Q: What does GGA-PBEsol give for Cr2B (I4/mcm, No. 140)?
A: The reflectance at 589 nm is 60.27 %, the refractive index at 589 nm is 3.700, the refractive index at 193 nm is 1.274 and the extinction coefficient at 193 nm is 2.388.

Task: estimate the GGA-PBEsol result for TaRhAu (I4mm, No. 107) (-3.6% biaxial strain in the (001) plane, other dimensions held).
Answer: reflectance at 589 nm 46.00 %, refractive index at 589 nm 4.579, extinction coefficient at 589 nm 1.673, refractive index at 193 nm 1.589 and extinction coefficient at 193 nm 2.455

Q: What does r²SCAN give for ordered Cd0.5Zn0.5Te (Amm2, No. 38)?
A: The reflectance at 589 nm is 35.48 %, the refractive index at 589 nm is 3.855, the extinction coefficient at 589 nm is 0.571, the refractive index at 193 nm is 1.367 and the extinction coefficient at 193 nm is 2.124.

Task: estimate the GGA-PBEsol result for K2Au2SnTe4 (C222, No. 21).
Answer: reflectance at 589 nm 36.48 %, refractive index at 589 nm 3.368, extinction coefficient at 589 nm 1.459, refractive index at 193 nm 1.441 and extinction coefficient at 193 nm 2.049

Q: What does r2SCAN+D3(BJ) give for AgO (C2/m, No. 12)?
A: The reflectance at 589 nm is 37.21 %, the refractive index at 589 nm is 1.993, the extinction coefficient at 589 nm is 1.933, the refractive index at 193 nm is 1.407 and the extinction coefficient at 193 nm is 0.782.

Q: What does r²SCAN give for MgCu5Sn (P4/mmm) (on the lattice of MgPt5Sn)?
A: The reflectance at 589 nm is 79.88 %, the refractive index at 589 nm is 1.110, the extinction coefficient at 589 nm is 4.198, the refractive index at 193 nm is 0.665 and the extinction coefficient at 193 nm is 1.615.